Computed values

crystal, symmetry, method, remark, result
AuK2MnS4, "Fddd, no. 70", r2SCAN+rVV10, -, cell volume V (Z = 8) 1586 Å³; volume per atom 24.78 Å³
bct tin, "I4/mmm, no. 139", GGA-PBEsol, -, cell volume V (2 atoms) 52.56 Å³; volume per atom 26.28 Å³
MoS6V2, "C2/m, no. 12", r2SCAN+D3(BJ), -, unit cell volume 316.1 Å³; number of formula units Z 2
Cd2In3, "I-43d, no. 220", r²SCAN, -, unit-cell volume 1099 Å³; number of formula units Z 8
Cu4Te4Ti, "I-42m, no. 121", optB88-vdW, -, unit cell volume 437.1 Å³; number of atoms in the cell 18
Cu2Ge3I4Te2, "P-3m1, no. 164", r²SCAN, -, unit-cell volume (11 atoms) 330.0 Å³; volume per atom 30.00 Å³
Cu2Zn15Zr2, "R-3m, no. 166", r²SCAN, -, "unit cell volume (hexagonal axes, Z = 3) 821.4 Å³"
Ge2Si2TaW, "P4/mmm, no. 123", GGA-PBE, -, volume of the conventional unit cell (Z = 1) 90.24 Å³; volume per atom 15.04 Å³
GeRuSi2Y, "Fmm2, no. 42", r²SCAN, -, cell volume (Z = 4) 351.5 Å³
In6Se7, "P2_1/m, no. 11", PET-OMAD-S (machine-learned potential), -, unit cell volume (26 atoms) 657.8 Å³; volume per atom 25.30 Å³
Mg6O8Sn, "Fm-3m, no. 225", GGA-PBEsol, -, unit-cell volume 624.0 Å³; number of formula units Z 4
C2Ge2PbSi3, "Cmm2, no. 35", SevenNet-l3i5 (machine-learned potential), doubtful: it relaxed to a cell whose proportions differ from the given one's by over 8%, unit-cell volume 282.4 Å³; number of atoms in the cell 16